First-principles data

crystal & space group & theory & result \\
\hline
Fe(CO$_3$)(SO$_4$) & P$\bar{1}$ & r²SCAN+U+rVV10 & m* of holes at 11° from the a-axis 12 m_0; hole effective mass at 19° from [1$\bar{1}$1] 28 m_0 \\
Na$_3$Pr$_2$HoSe$_6$ & C2/m & r²SCAN+rVV10 & out-of-plane hole effective mass (⊥ ab) 0.84 m_0; hole effective mass along the b axis 1.3 m_0; a-axis hole mass m$_h$,a 1.3 m_0 \\